zinc-blende ZnS in F4̄3m, nearest-neighbor Vac_Zn–Vac_S pair / HSE / total spin moment for q = 0: 0 Bohr magnetons / total spin moment for q = -2: 0 Bohr magnetons
AgB₂PO₆ in C2/c / r2SCAN+rVV10 / number of electrons in occupied 2p states per O atom: 5.0 / centre of gravity of the occupied O 2p states with respect to the top of the valence band: -4.53 eV
YOF in P21/c / r²SCAN / number of electrons in occupied 4d states per Y atom: 1.1 / centre of gravity of the occupied Y 4d states with respect to the top of the valence band: -2.48 eV / number of electrons in occupied 2p states per O atom: 4.9 / centre of gravity of the occupied O 2p states with respect to the top of the valence band: -1.30 eV / number of electrons in occupied 2p states per F atom: 5.6 / centre of gravity of the occupied F 2p states with respect to the top of the valence band: -3.81 eV
Ni6PdO8 in Fm-3m / r2SCAN+U / shear elastic modulus: 89.9 GPa / tensile modulus: 231 GPa / Poisson coefficient: 0.29 / crystal density: 6.60 g/cm³ / bulk modulus: 180 GPa / A^U: 0.08
rubidium copper nickel fluoride Rb₂Cu₂NiF₆ in C2/m / r2SCAN+U / electron mass parallel to the b-axis: 0.53 m_e / conduction-band effective mass at 18° from the a axis: 0.85 m_e / conduction-band effective mass at 18° from the normal to the (001) plane: 0.96 m_e
manganese tin chloride MnSn₂Cl₆ in P4₂/mnm / r2SCAN+U+rVV10 / energy above the convex hull: 69 meV/atom / crystal density: 3.31 g/cm³ / E_form (SOC): -1.231 eV atom⁻¹
CSbO₃ in R3̄m / DFT-LDA (remark: without LO-TO splitting) / top zone-centre optical mode: 1518 cm-1
ZnBe2Te3 in Cc / perturbation theory (r2SCAN) / ε∞ (AMSET input): 7.2
rubidium scandium neptunium sulfide Rb₃ScNp₂S₆ in C2/m / r2SCAN+rVV10 / Np spin moment magnitude (with SOC): 3.47 Bohr magnetons / total ms (with SOC): 7.73 μB per formula unit
yttrium rhodium boride YRh₃B₂ in P6/mmm / r²SCAN / E_f: -0.77 eV atom⁻¹
ZrSe in P63/mmc / r²SCAN / ρλ figure of merit along the worst transport axis: 25.1 ×10⁻¹⁶ Ω m²
Rh₂OS₂ in Pbcn / r2SCAN+rVV10 / crystal density: 7.00 g/cm³ / energy relative to the most stable decomposition products: 24 meV/atom / E_coh per atom: 4.87 eV atom⁻¹